Simulation summary

| compound | space group | case | method | remark | result |
|---|---|---|---|---|---|
| Li2Na4PSb | #38 | - | DFT-PBEsol | - | m_h* (harmonic average over directions) 0.608 m0; polycrystalline shear modulus in the Voigt-Reuss-Hill approximation 13.62 GPa; Young's modulus (Voigt–Reuss–Hill average) 34.11 GPa; Poisson's ratio from the Hill-averaged bulk and shear moduli 0.252; aggregate compressional wave velocity V_P 4.250 km/s |
| Pb7STe6 | #12 | under biaxial strain of -0.5% in the (001) plane | DFT-PBEsol | - | m_h* (harmonic average over directions) 0.102 m0; strain energy per atom 0.458 meV/atom; mean biaxial stress (tension positive) -0.441 GPa |
| In4BP3As2 | Imm2 | - | DFT-r2SCAN | - | m_h* (harmonic average over directions) 0.372 m0; median optical transition energy 3.993 eV |
| Sc2CF2 | #166 | - | TASK | doubtful | m_h* (harmonic average over directions) 1.156 m0 |